formula, space group, case, theory, remark, result
RhPSe, "P213, cubic", -, hybrid DFT (HSE06), -, calculated min. direct gap 2.11 eV; calculated E_g (with SOC) 1.82 eV
Ti6PdGe2, "P-62m, hexagonal", -, DFT (r2SCAN), "metallic, and in good metals electrons carry most of the heat", "B/G 1.98; P-wave velocity V_P 6.10 km s⁻¹; transverse elastic wave velocity v_t 3.35 km s⁻¹; mean acoustic wave velocity 3.73 km s⁻¹; Debye temperature 437 K; κ_ph,min 1.1 W m⁻¹ K⁻¹"
Sc3TiN4, "Cmmm, orthorhombic", -, DFT-PBEsol, -, formation energy per atom -2.05 eV atom⁻¹
La4MgIn12, "Im-3m, cubic", -, DFT (r2SCAN), -, interband contribution to ε_2 at 3 eV 11; interband contribution to ε_2 at 5 eV 7.7
Nb2PdSe4S2, "C2/m, monoclinic", -, r2SCAN+rVV10, -, interband contribution to ε_2 at 0.5 eV 5.2; interband contribution to ε_2 at 0.75 eV 3.8; interband contribution to ε_2 at 1 eV 6.4; interband contribution to ε_2 at 1.25 eV 5.0; interband contribution to ε_2 at 1.5 eV 4.4; interband contribution to ε_2 at 2 eV 9.0
La2MoSiO8, "P21/c, monoclinic", -, DFT (r2SCAN), -, electron effective mass along [001] 12 m0; electron effective mass along b 15 m0
Ti-doped TeO2 glass (22 cation % Ti), -, -, r2SCAN+rVV10, a learned potential made the glass, "vibrational specific heat (harmonic, T = 500 K) 0.473 kJ/(kg K); vibrational specific heat (harmonic, T = 600 K) 0.488 kJ/(kg K)"
Al3B5P5As3, "P3m1, trigonal", "Hg substitutional on Al (site 2 of 3), 1 in 9", PBEsol+D3(BJ), doubtful: it includes the strain energy of another functional's geometry, substitutional energy 1.25 eV
YNb2Co2, "I4/mmm, tetragonal", -, DFT (r2SCAN), -, bare plasma frequency ω_pl 4.62 eV; rms Fermi velocity ⟨v_F²⟩^(1/2) 4.72 ×10⁵ m/s; interconnect figure of merit ρλ 11.3 ×10⁻¹⁶ Ω m²; min. plasma freq. 4.55 eV; largest principal plasma frequency 4.65 eV; electrical resistivity times electron mean free path (ρ·λ) for transport along the best axis 10.8 ×10⁻¹⁶ Ω m²
SiO2(100) [P41212]/Na3AgO2(112) interface, -, -, r2SCAN+rVV10, -, shortest nearest-neighbour distance across the interface 1.59 Å
BaCuSbSe3, "P21/m, monoclinic", -, r2SCAN+rVV10, -, elastic shear modulus 25.7 GPa; Young's modulus of elasticity 65.2 GPa; transverse contraction ratio 0.27; volumetric mass density 5.76 g/cm3; inverse volume compressibility 46.0 GPa; universal elastic anisotropy index 0.64
ScPtGe, Pnma, "neutral Pt interstitial, 24-atom cell", hybrid DFT (HSE06), -, DOS within ~0.4 eV of E_F 0.247 states/eV per atom
Sr3ZrFe2O9, "P-3m1, trigonal", "neutral Fe vacancy, 45-atom cell", BEEF-vdW, -, DOS within ~0.4 eV of E_F 0.235 states/eV per atom; spin polarization near the Fermi level -44.50 %; total magnetic moment per cell 14.21 Bohr magnetons; largest on-site spin moment 2.230 Bohr magnetons
TlCu3Co4O12, "Im-3, cubic", -, r2SCAN+U, -, E above hull 79 meV/atom; volumetric mass density 7.62 g/cm3; formation energy with SOC -0.879 eV atom⁻¹
BaLaTi2O6, "P4/mmm, tetragonal", -, hybrid DFT (HSE06), -, formation energy per atom -3.31 eV atom⁻¹
kagome iron germanide, -, -, "r2SCAN, from the Fermi surface", -, average unscreened plasma frequency 2.79 eV
Ga2Te2Se, "Cc, monoclinic", -, r2SCAN+rVV10 and r2SCAN, -, elastic stiffness constant C11 49.9 GPa; elastic stiffness constant C12 19.5 GPa; elastic stiffness constant C13 9.0 GPa; elastic stiffness constant C22 61.6 GPa; elastic stiffness constant C23 13.3 GPa; elastic stiffness constant C33 80.7 GPa
Cs2CoSe2, "Ibam, orthorhombic", -, r2SCAN+rVV10, -, E above hull 0.0 meV/atom; crystal binding energy relative to isolated atoms 3.41 eV atom⁻¹; volumetric mass density 4.68 g/cm3
NaZr2TiF11, "C2/m, monoclinic", -, r2SCAN+U and HSE06, has imaginary modes, ion-clamped dielectric constant 2.33; refr. index 1.53; double refraction 0.066; sub-bandgap reflectance 0.043; electronic polarizability 16.2 Å³ per formula unit; wavenumber of the highest-lying longitudinal polar phonon 666 cm⁻¹
Er2Ni2Al, "Immm, orthorhombic", -, DFT (r2SCAN), -, elastic shear modulus 41 GPa; Young's modulus of elasticity 110 GPa
Ruddlesden-Popper barium orthostannate, "I4/mmm, tetragonal", -, CHGNet 0.3.0 (machine-learned potential), -, minimum optical phonon frequency ω_min at the Γ point (imaginary modes negative) 80.61 cm⁻¹
Ti4AlPbC2, P-6m2, -, rVV10, -, average volume per atom 15.1 A^3/atom
zirconium germanate, "I41/a, tetragonal", -1.5% biaxial strain in the (001) plane, rigid-ion Morse (force field), -, minimum optical phonon frequency ω_min at the Γ point (imaginary modes negative) 158.8 cm⁻¹
CdSiN2, "I-42d, tetragonal", "(110)-oriented surface, 13.5 Å film", hybrid DFT (HSE06), -, calculated band gap E_g 2.69 eV